[DFT-PBEsol] Ga2Al2N3As (space group Cmm2): cell volume (16 atoms) = 214.2 Å³
[MACE-MPA-0 (machine-learned potential)] tetragonal Cu2 Yb1 (space group I4₁/amd) (remark: doubtful): volume of the unit cell = 198.9 Å³, number of formula units Z = 4
[DFT (r2SCAN)] rhombohedral Si₈C₇ONH (space group R3m): conventional cell volume (hexagonal axes, 54 atoms) = 567.0 Å³, volume per atom = 10.50 Å³
[r²SCAN+rVV10] Cs3TmY2Te6 (space group C2/m): volume of the conventional unit cell = 924.5 Å³, number of formula units Z = 2, volume per atom = 38.52 Å³